First-principles data

According to PBEsol, TaIrCo2 (P4/mmm) has a volume of the unit cell of 50.93 Å³ and a number of formula units Z of 1.
According to PET-OMAD-S (machine-learned potential), orthorhombic ZnSiN2 (Pna21) has a volume of the unit cell (Z = 4) of 164.3 Å³ and a volume per atom of 10.27 Å³.
According to PBEsol, KSnP (P63mc) has a conventional cell volume of 173.0 Å³ and a number of formula units Z of 2.
According to HSE06, CuRuO4 (No. 65) has a unit cell volume (12 atoms) of 123.8 Å³ and a volume per atom of 10.32 Å³.
At the r2SCAN level, NaCeOsH6 (No. 216) shows a unit cell volume (36 atoms) of 382.3 Å³.
At the r2SCAN0 level, Ba3YMg8(PO4)8 (No. 147) shows a volume of the unit cell of 724.4 Å³, a number of formula units Z of 1 and a volume per atom of 13.93 Å³.
At the PBEsol level, aluminum nitride (AlN) shows a cell volume V (4 atoms) of 41.81 Å³.
At the r2SCAN level, Y6NiAs2 (P-62m) shows a volume of the unit cell (Z = 1) of 222.6 Å³.
According to r2SCAN+rVV10, CoGeSi (No. 216) has a unit cell volume (Z = 4) of 160.6 Å³.
According to r2SCAN, BaSr2(AsO4)2 (R-3m) has a unit cell volume (hexagonal axes) of 562.8 Å³, a number of atoms in the cell of 39 and a volume per atom of 14.43 Å³.
At the PBEsol level, ZrAgPb (No. 139) shows a unit-cell volume of 257.6 Å³ and a number of atoms in the cell of 12.
At the r2SCAN0 level, copper zinc silicon sulfide (Cu2ZnSiS4) (No. 31) shows a unit-cell volume of 289.1 Å³ and a number of formula units Z of 2.